First-principles data

hexagonal Ca2TeSe (P63/mmc) / HSE06 / calculated direct gap Eg^dir: 3.26 eV
orthorhombic Rb2Te3 (Immm) / HSE06 / calculated direct gap Eg^dir: 1.25 eV